{"formula": "RbCu4P3", "sg": "R-3m", "xc": "HSE", "cell volume (hexagonal axes, 24 atoms) [Å³]": 437.1, "volume per atom [Å³]": 18.21}
{"formula": "HgBiAs", "sg": "R3m", "xc": "GGA-PBEsol", "cell volume (hexagonal axes) [Å³]": 242.3, "number of formula units Z": 3, "volume per atom [Å³]": 26.92}
{"formula": "Na6CTe", "sg": "Pmmm", "xc": "GGA-PBE", "conventional cell volume (Z = 1) [Å³]": 266.3, "volume per atom [Å³]": 33.29}
{"formula": "Ni3RuSi8", "sg": "P4/mmm", "xc": "SevenNet-l3i5 (machine-learned potential)", "cell volume [Å³]": 165.4, "number of formula units Z": 1, "volume per atom [Å³]": 13.78}
{"formula": "Cu3K2CsAs2", "sg": "R-3m", "xc": "r²SCAN", "unit cell volume (hexagonal axes, Z = 3) [Å³]": 623.5, "volume per atom [Å³]": 25.98}
{"formula": "RhKCl6", "sg": "R-3", "xc": "r²SCAN", "unit-cell volume (hexagonal axes, 24 atoms) [Å³]": 573.7, "volume per atom [Å³]": 23.90}
{"formula": "ZrAlNb2C3", "sg": "Cm", "xc": "HSE", "unit cell volume (Z = 2) [Å³]": 177.8}
{"formula": "Fe5Cl12", "sg": "P2/m", "xc": "r2SCAN+U+rVV10", "unit-cell volume [Å³]": 380.8, "number of atoms in the cell": 17}
{"formula": "ZnCdMg2Se4", "sg": "Amm2", "xc": "PET-MAD-S 1.6 (machine-learned potential)", "unit cell volume [Å³]": 415.5, "number of atoms in the cell": 16, "volume per atom [Å³]": 25.97}
{"formula": "Nb6TiZr2", "sg": "Fmmm", "xc": "r²SCAN", "volume of the unit cell (36 atoms) [Å³]": 685.6}
{"formula": "molybdenum(VI) oxide", "sg": "Pnna", "xc": "DFT-LDA", "unit cell volume (Z = 4) [Å³]": 201.8}
{"formula": "Al3Ru3W2", "sg": "Amm2", "xc": "GGA-PBEsol", "cell volume V (Z = 2) [Å³]": 227.5}
{"formula": "ZnPd3Ca4", "sg": "Pmm2", "xc": "SevenNet-0 (machine-learned potential)", "unit cell volume [Å³]": 198.6, "number of formula units Z": 1, "volume per atom [Å³]": 24.82}
{"formula": "MgYIn2O", "sg": "P4/mmm", "xc": "BEEF-vdW", "cell volume V [Å³]": 119.6, "number of atoms in the cell": 5}
{"formula": "2H-Si0.5Ge0.5", "xc": "GGA-PBE", "unit-cell volume (4 atoms) [Å³]": 87.68}
{"formula": "Cu4ZnGe2", "sg": "P4/mmm", "xc": "PET-OMat-S (machine-learned potential)", "unit-cell volume (7 atoms) [Å³]": 100.7}